| Crystal | Space group | Functional | Result |
|---|---|---|---|
| In4 La3 Ni4 | Immm | r2SCAN | ρλ product along the least favorable axis 29.9 ×10⁻¹⁶ Ω m² |
| Y2Sc3Rh2 | C2/m | LDA | spin-fluctuation repulsion parameter μₛ 0.51 |
| Na2YScTe4 | P2/m | r²SCAN shifted to the HSE06 gap + spin-orbit coupling | refractive index n for 589 nm light polarised normal to (001) 2.88; refractive index n_b at 589 nm 3.45; refractive index for 589 nm light polarised parallel to the a-axis 3.55 |
| Cd1 Cu2 Ge1 Te4 | Ama2 | SevenNet-l3i5 (machine-learned potential) | enthalpy of formation -0.2 eV atom⁻¹ |